Computed values

orthorhombic RhCuSi (Pnma) by DFT-r2SCAN -> volume of the conventional unit cell (Z = 4) 149.2 Å³
L21 Ni2MnSn by MS2 -> unit-cell volume 212.8 Å³, number of formula units Z 4
cubic GdAu2Li (Fm-3m) by DFT-r2SCAN -> unit-cell volume (Z = 4) 327.4 Å³
Cu2CdHfS2Se2 (Fmm2) by DFT-PBEsol -> volume of the unit cell (Z = 4) 702.9 Å³
tetragonal Cs2Zr11Al3Sb2 (I4/mmm) by DFT-r2SCAN -> cell volume V 1061 Å³, number of formula units Z 2
monoclinic Ga2PAs (P2_1/m) by DFT-r2SCAN -> volume of the unit cell 173.6 Å³, number of formula units Z 2
orthorhombic CaGeO3 (Cmcm) by r2SCAN+rVV10 -> volume of the unit cell 206.2 Å³, number of atoms in the cell 20
CuAu-ordered AgInSe2 (P-4m2) by MACE-MPA-0 (machine-learned potential) -> cell volume 116.5 Å³, number of atoms in the cell 4, volume per atom 29.13 Å³
tetragonal TiAgCoAl (P4mm) by MACE-MPA-0 (machine-learned potential) -> unit cell volume 58.49 Å³, number of formula units Z 1
Hf3Ni4Sb4 (I-42m) by DFT-r2SCAN -> cell volume 435.4 Å³, number of formula units Z 2
trigonal Mo2S2SeTe (P3m1) by PBE+D3(BJ) -> unit-cell volume (6 atoms) 116.3 Å³
orthorhombic Rb2VOF5 (Imm2) by r2SCAN+U -> conventional cell volume 403.9 Å³, number of formula units Z 2, volume per atom 22.44 Å³
Hf2TiSe6 (C2/m) by rev-vdW-DF2 -> unit-cell volume 427.9 Å³, number of formula units Z 2, volume per atom 23.77 Å³
wurtzite InSb by DFT-PBEsol -> unit-cell volume 138.7 Å³, number of atoms in the cell 4
cubic LiCu3 (Pm-3m) by DFT-r2SCAN -> unit-cell volume (Z = 1) 46.12 Å³
NbSe5 (Cmcm) by vdW-DF3-opt2 -> unit-cell volume (24 atoms) 589.0 Å³, volume per atom 24.54 Å³